Simulation summary

[r²SCAN] Zr5RuSb2 in I4/mcm: volume of the conventional unit cell = 694.7 Å³, number of atoms in the cell = 32
[revTPSS] WRh5 in Cmmm: conventional cell volume = 165.8 Å³, number of atoms in the cell = 12
[GGA-PBEsol] Au3Zn in P4/mmm: conventional cell volume (4 atoms) = 64.55 Å³
[r²SCAN+rVV10] NaAg3ZrSeS3 in R3m: volume of the unit cell (hexagonal axes) = 683.6 Å³, number of formula units Z = 3
[PBE+U] Ba2Cr2MnO8 in C2/m: volume of the unit cell = 369.7 Å³, number of formula units Z = 2
[r²SCAN+D3(BJ)] Ta3VC2Si2 in Pm: cell volume V = 104.1 Å³, number of atoms in the cell = 8
[r²SCAN] HfNi2N in Cmcm: cell volume (16 atoms) = 181.1 Å³
[GGA-PBE] Sc2Ti5Ni21 in P-3m1: unit cell volume (28 atoms) = 334.0 Å³
[GGA-PBEsol] RuIr3Ga4 in Im-3m: unit-cell volume = 218.0 Å³, number of formula units Z = 2, volume per atom = 13.62 Å³
[GGA-PBEsol] AgAu3Cu2Ga4 in Amm2 (remark: doubtful: it relaxed to a cell whose proportions differ from the given one's by over 8%): conventional cell volume = 311.9 Å³, number of atoms in the cell = 20
[r²SCAN+rVV10] AgZn2InTe4 in I-4: cell volume V = 489.8 Å³, number of atoms in the cell = 16
[GGA-PBEsol] Ba2ZrNbO6 in Fm-3m: volume of the conventional unit cell (40 atoms) = 573.8 Å³, volume per atom = 14.34 Å³
[GGA-PBEsol] BaCoNi3O8 in R-3m: unit-cell volume (hexagonal axes) = 503.9 Å³, number of formula units Z = 3
[GGA-PBEsol] Mg2LiAlSe4 in Cm: unit cell volume (Z = 2) = 392.7 Å³, volume per atom = 24.55 Å³
[HSE06] LuNiZn4 in F-43m: conventional cell volume (24 atoms) = 377.7 Å³, volume per atom = 15.74 Å³
[r²SCAN] Ca2Ir2GeSi in P4mm: cell volume V = 119.8 Å³, number of atoms in the cell = 6, volume per atom = 19.97 Å³